Simulation summary

At the r2SCAN+rVV10 level, an Au2 In7 Sr3(100) slab (space group #12) (15.0 Å thick film) shows a workfunction of 3.51 eV.

According to Boltzmann equation in r2SCAN+rVV10, S2 Sc2 Se1 (space group #71) has a fraction of the phonon thermal conductivity carried by interband tunneling at 300 K (r2SCAN BTE) of 1.44 %, a r2SCAN Boltzmann-transport lattice thermal conductivity anisotropy (highest/lowest direction) at 300 K of 1.80, a lattice contribution to the thermal conductivity along the least conducting axis at 300 K, calculated by solving the BTE with the r²SCAN functional of 7.55 W m-1 K-1, an average frequency-normalised phonon linewidth at 300 K (Boltzmann transport, r2SCAN) of 1.35 % and an average κ_L at 300 K (BTE, r2SCAN) of 10.52 W m-1 K-1.